DFT results

Tersoff (force field) predicts that GeSi3 [P-6m2] has a unit-cell volume of 165.1 Å³, a number of formula units Z of 2 and a volume per atom of 20.64 Å³.
PET-MAD-S 1.6 (machine-learned potential) predicts that AuLa [Cmcm] has a unit cell volume (8 atoms) of 220.7 Å³.
PET-OMAD-S (machine-learned potential) predicts that tetragonal PTO [P4mm] (remark: doubtful: it relaxed to a cell whose proportions differ from the given one's by over 8%) has a volume of the conventional unit cell of 63.20 Å³ and a number of formula units Z of 1.
HSE06+D3 gives PbCa2I6 [P-31m] a cell volume of 386.3 Å³ and a number of formula units Z of 1.
HSE06 gives chalcopyrite CaGeN2 a cell volume of 210.4 Å³ and a number of atoms in the cell of 16.
r²SCAN+rVV10 gives HBTeO4 [P1] a volume of the conventional unit cell of 74.06 Å³ and a number of atoms in the cell of 7.
r²SCAN+U gives Ti3MgCe4O12 [P-1] a unit-cell volume (20 atoms) of 245.6 Å³ and a volume per atom of 12.28 Å³.
r2SCAN gives TaIrCoAl [P4mm] a conventional cell volume of 54.68 Å³ and a number of formula units Z of 1.
r²SCAN+rVV10 gives KAgZn3S4 [Cm] a cell volume of 381.1 Å³ and a number of atoms in the cell of 18.
r²SCANh gives Nb16ZnBa7O48 [Pm] a cell volume V of 990.7 Å³ and a number of atoms in the cell of 72.
PBEsol predicts that Mo3TiN2 [Imm2] has a unit cell volume of 140.2 Å³ and a number of formula units Z of 2.
LDA gives BaGeF [R-3m] a unit-cell volume (hexagonal axes, Z = 6) of 410.0 Å³ and a volume per atom of 22.78 Å³.
SevenNet-l3i5+D3(BJ) (machine-learned potential) gives ZrNI [P4/nmm] a unit cell volume of 130.7 Å³ and a number of formula units Z of 2.
PBE+U predicts that Co4GdB4 [P42/nmc] has a volume of the unit cell (Z = 2) of 176.8 Å³.
r²SCAN+D3(BJ) gives C8H5BrN2O6 [P-1] a cell volume of 490.5 Å³ and a number of formula units Z of 2.
PET-MAD-S 1.6+D3(BJ) (machine-learned potential) gives perfluoronaphthalene (C10F8) a unit-cell volume (36 atoms) of 433.8 Å³.
r²SCAN+rVV10 predicts that Na3AcI6 [C2] has a cell volume (Z = 2) of 800.6 Å³.
BLYP gives ytterbium orthovanadate (YbVO4) [I41/amd] a cell volume V (24 atoms) of 330.7 Å³ and a volume per atom of 13.78 Å³.
r²SCAN+rVV10 gives HgCdGeSe4 [I-4] a unit-cell volume (Z = 2) of 369.2 Å³.
r2SCAN predicts that Na4CuAuAs2 [C2/m] has a unit cell volume (Z = 2) of 342.6 Å³.
r²SCAN+U gives Mn2SrBaO6 [P63/mmc] a conventional cell volume of 244.4 Å³ and a number of atoms in the cell of 20.
r2SCAN gives GeSi11 [R3] a cell volume (hexagonal axes) of 732.3 Å³, a number of formula units Z of 3 and a volume per atom of 20.34 Å³.
PET-OMat-S (machine-learned potential) gives SiGe [P21] a unit-cell volume of 702.6 Å³ and a number of atoms in the cell of 32.
r2SCAN gives LuBaGe4N7 [P63mc] a unit cell volume (Z = 2) of 344.2 Å³.